With r2SCAN, we obtain for Mg13GeO12 [R-3m] a cell volume V (hexagonal axes, 78 atoms) of 774.5 Å³ and a volume per atom of 9.930 Å³. With r2SCAN+rVV10, we obtain for CuSe3Br [Pmna] a cell volume V of 497.4 Å³ and a number of atoms in the cell of 20.